Calculated properties

Q: What does DFT-r2SCAN give for SrTi₂RuSb (P4/nmm)?
A: The net magnetic moment is 0.00 μB/formula unit.

Task: estimate the DFT-r2SCAN result for NbMo6S8 (R-3).
Answer: net magnetic moment 1.15 μB per formula unit

Q: What does v2-sregTM give for Ti₃CrN₄ (R-3m) (remark: another spin order may be lower)?
A: The net moment per formula unit is 2.03 μB.

Q: What does DFT-r2SCAN give for Fe₃PdB₂ (Fmm2)?
A: The magnetic moment is 7.51 μB/formula unit.

Task: estimate the DFT-HSE06 result for Sc₂ZrCo₃ (P4/mmm) (remark: doubtful; another spin order may be lower).
Answer: magnetic moment 1.45 μB per formula unit

Task: estimate the r2SCAN+rVV10 result for WSe₂ (P-6m2).
Answer: magnetic moment 0.00 μB/formula unit

Task: estimate the r2SCAN+U result for Ba2Ti5O9 (Pmm2).
Answer: total spin moment 0.00 μB per formula unit

Task: estimate the DFT-r2SCAN result for WTi3O8 (Cmmm) (remark: another spin order may be lower).
Answer: magnetic moment 1.95 μB/formula unit